Simulation summary

CdSb2 in P21/c was studied in r2SCAN+rVV10, where its unit cell volume (Z = 8) equals 844.8 Å³.

Hg<sub>3</sub>S<sub>2</sub>Se<sub>2</sub>Zn in Cmm2, no. 35 was studied in DFT (PBEsol), where its volume of the unit cell equals 407.2 Å³, its number of formula units Z equals 2 and its volume per atom equals 25.45 Å³.